Q: What does PBEsol give for hexagonal In in P6/mmm?
A: The unit cell volume is 26.46 Å³ and the number of atoms in the cell is 1.

Task: estimate the r2SCAN+U result for orthorhombic Mn₂O₅Sr₂ in Cmmm.
Answer: cell volume 232.4 Å³ and number of atoms in the cell 18

Task: estimate the PBEsol result for monoclinic AuBa₄Sr in P2₁/m.
Answer: cell volume (Z = 2) 595.9 Å³

Q: What does r²SCAN give for K2DyNpO6 in Fm-3m?
A: The unit cell volume is 618.0 Å³ and the number of formula units Z is 4.

Task: estimate the r2SCANh result for triclinic Ca₇O₁₈Sb₂Zr₃ in P1.
Answer: volume of the unit cell 384.9 Å³, number of atoms in the cell 30 and volume per atom 12.83 Å³

Task: estimate the rigid-ion Morse (force field) result for orthorhombic O₃TiZn in Pnma.
Answer: cell volume V 199.9 Å³, number of formula units Z 4 and volume per atom 9.994 Å³

Q: What does r²SCAN give for orthorhombic SeTeZn₂ in Pmc2₁?
A: The volume of the conventional unit cell is 204.8 Å³ and the number of formula units Z is 2.

Task: estimate the MACE-MPA-0 (machine-learned potential) result for YAlPAs in P3m1.
Answer: unit cell volume (Z = 2) 216.1 Å³

Task: estimate the PBE result for rock-salt RbBr in Fm-3m.
Answer: cell volume 345.1 Å³, number of atoms in the cell 8 and volume per atom 43.14 Å³

Q: What does HSE06 give for orthorhombic CdCsPrTe₃ in Cmcm?
A: The unit cell volume is 975.6 Å³ and the number of formula units Z is 4.

Task: estimate the PET-OMat-S (machine-learned potential) result for hexagonal AlO₄V in P6₃mc.
Answer: volume of the conventional unit cell 261.5 Å³ and number of formula units Z 2

Task: estimate the r2SCAN+rVV10 result for trigonal I₂SeSn₂ in P3̄m1.
Answer: unit cell volume (Z = 1) 173.8 Å³ and volume per atom 34.76 Å³